First-principles data

With r2SCAN+rVV10, we obtain for Ca4HgCl8 (C2/m) a mean electron mass of 1.40 m_e. With DFT-r2SCAN, we obtain for monoclinic Sc3Se2S2 (C2/m, no. 12) a bulk modulus of 67 GPa. Calculations on the (11-20) surface of trigonal NaCu4S4 (sodium copper sulfide) (P-3m1, no. 164) (film 7.5 angstroms in thickness) with DFT-r2SCAN yield a density of states within about 0.2 eV of the Fermi level of 0.342 states/eV per atom. Calculations on melt-quenched amorphous 43.7Al2O3–41.3HfO2–15.1La2O3 (mol%) with r2SCAN+rVV10 (remark: a learned potential made the glass) yield a density of 5.693 g/cm³, a Young's modulus of 121 GPa, a mean coordination of the cations of 5.44, a mean bond length of 2.071 Å and a formation energy of -3.48 eV/atom. Calculations on holes in triclinic ZnAl2B28 (zinc aluminum boride) (P1, no. 1) with r2SCAN+SOC (remark: The undoped crystal's own electrons and holes change the coefficient by 10 μV/K or more up to 10¹⁹ per cm³ at 900 K, and the second set's often at heavier doping and lower temperature too. Those values hang on the gap, and on giving electrons and holes the same relaxation time. r2SCAN usually makes a gap too narrow. HSE06 gives these bands a gap of 1.27 eV) yield a Seebeck coefficient at 900 K (doping 1e+18 per cm³) of 109 μV/K, a Seebeck coefficient at 900 K (doping 1e+19 per cm³) of 455 μV/K, a Seebeck coefficient at 900 K (doping 1e+20 per cm³) of 307 μV/K and a Seebeck coefficient at 900 K (doping 1e+21 per cm³) of 121 μV/K. Calculations on monoclinic TaW5 intermetallic (C2/m, no. 12) with DFT-r2SCAN yield a volume of 16 Å³/atom. With r2SCAN+rVV10, we obtain for orthorhombic AgBiSe2 (silver bismuth selenide) (Fdd2, no. 43) an energy above hull of 42 meV/atom, a cohesive energy of 3.07 eV/atom, a density of 7.93 g/cm³ and a formation energy with spin-orbit coupling of -0.232 eV/atom. When AgBiSe2 (P-3m1) is measured, the density is 7.95 g/cm³ (300 K, X-ray density) and the formation enthalpy is -94.1 kJ/mol (298 K, EMF). With DFT-r2SCAN, we obtain for Cr(Al) in tetragonal CuAlTe2 (copper aluminum telluride) (I-42d, no. 122) (1/8 substitution) a lattice constant a of 6.053 Å, a lattice constant c of 11.97 Å, a mean distance from the doped site to its 4 nearest neighbours of 2.664 Å and a change in volume per atom of 0.087 %. With DFT-r2SCAN, we obtain for chalcopyrite CuGaSe2 (I-42d) a shear modulus (Hill average) of 32.37 GPa, a Young's modulus (Hill average) of 84.11 GPa, an elastic constant C11 of 96.62 GPa, an elastic constant C12 of 55.35 GPa, an elastic constant C13 of 56.58 GPa and an elastic constant C33 of 98.13 GPa. With DFT-r2SCAN, we obtain for orthorhombic Mg3Pt5 intermetallic (Pbam, no. 55) a nearest neighbours (Mg–Pt) of 2.70 Å. With DFT-r2SCAN, we obtain for trigonal PbSb2O6 (lead metaantimonate) (P-31m, no. 162) a shear modulus of 48 GPa and a Young's modulus of 124 GPa. Calculations on orthorhombic Ag2SrSiSe4 (I222, no. 23) with HSE06+SOC yield a undoped conductivity over relaxation time (600 K) of 0.00019 ×10¹⁸ per Ω m s and a undoped conductivity over relaxation time (900 K) of 0.0079 ×10¹⁸ per Ω m s. With DFT-HSE06, we obtain for Fe(Ru) in tetragonal Sc2RuAgC (scandium ruthenium silver carbide) (P4/mmm, no. 123) (1/6 substitution) a substitution energy of 0.7 eV. Calculations on the (010) surface of orthorhombic OsBr4 (osmium tetrabromide) (Pbca, no. 61) (outermost layer Br, subsurface Br and Os, from the bulk band edges) with DFT-HSE06 yield a surface ionization energy of 6.7 eV. Calculations on tetragonal WSi2 (001)/rhombohedral AgInO2 (01-12) with r2SCAN+rVV10 (remark: this method failed a lab check: work of separation) yield a work of separation of 2.61 J/m². With r2SCAN+rVV10, we obtain for the (01-11) surface of trigonal In2TeO6 (indium tellurate) (P321, no. 150) (remark: may be polar) a surface energy of 1.6 J/m2. With DFT-r2SCAN, we obtain for SrIrAgGe (P4/nmm) a mean Bader charge (Sr) of 1.40 e, a mean Bader charge (Ir) of -0.82 e, a mean Bader charge (Ag) of -0.46 e and a mean Bader charge (Ge) of -0.12 e. Calculations on HfCuGe2 (P4/nmm) with DFT-r2SCAN yield a superconducting gap of 0.094 meV, a London penetration depth of 48 nm, a coherence length of 980 nm, a Sommerfeld coefficient with phonon enhancement of 5.1 mJ/(K² mol of formula units), a states of both spins at Fermi level of 0.37 per eV per atom and a plasma energy of 4.9 eV. Calculations on trigonal Cr4VTe8 (chromium vanadium telluride) (P-3m1, no. 164) with r2SCAN+rVV10 yield a volume of 25 Å³/atom. With r2SCAN+rVV10 with HSE06 band edges, we obtain for the monoclinic Ta2Se3 (10-1)/cubic Lu2O3 (100) interface (remark: this method failed a lab check: a barrier's change between two metals on one substrate) an electron barrier of 1.84 eV and a hole barrier of 3.88 eV. With r2SCAN+rVV10, we obtain for Fd-3m ZnGa2O4(100) on Pnma MoO3(100) a work of separation of 0.654 J/m², a shortest distance across of 1.85 Å and an interface dipole of 0.131 eV. With DFT-r2SCAN, we obtain for Si(110)/TiSi(010) heterointerface with N atoms occupying Si sites (1.59 × 10¹⁴ atoms per square centimeter) (remark: another sort of site lies lower; a nearly equal site gives another shift; an idealized interface; this method failed its lab check) a shift of the electron barrier (doped less clean) of 0.37 eV. Calculations on monoclinic C5FeO5 (C2/c, no. 15) (external pressure of 2 GPa) with mTASK yield a calculated smallest direct gap of 4.615 eV. Calculations on tetragonal Au5Ag intermetallic (P4/mmm, no. 123) with optPBE-vdW yield an energy of formation of 0.0 eV/atom.